First-principles data

Dy3Ru4Ni3Ga4 (space group Immm); DFT (PBE); unit-cell volume 466.5 Å³; number of atoms in the cell 28; volume per atom 16.66 Å³
WHfS2Se2 (space group R3m); SCAN+rVV10; unit-cell volume (hexagonal axes) 380.5 Å³; number of atoms in the cell 18; volume per atom 21.14 Å³
rhombohedral ordered Cd₀.₂Hg₀.₆Mg₀.₂Te (space group #160); DFT (PBEsol); unit-cell volume (hexagonal axes) 1029 Å³; number of atoms in the cell 30
ZrVGe (space group P4/nmm); vdW-DF2; unit-cell volume (6 atoms) 107.9 Å³; volume per atom 17.98 Å³
monoclinic Hg₂OS (space group #8); DFT (r2SCAN); unit-cell volume (Z = 4) 330.1 Å³
Ba2AlSe4 (space group P21/c); r2SCAN+rVV10; unit-cell volume (56 atoms) 1697 Å³; volume per atom 30.31 Å³
rhombohedral Ir₃La (space group #166); DFT (r2SCAN); unit-cell volume (hexagonal axes, Z = 9) 667.4 Å³
orthorhombic AgBaSO (space group #47); hybrid DFT (HSE06); unit-cell volume 88.36 Å³; number of atoms in the cell 4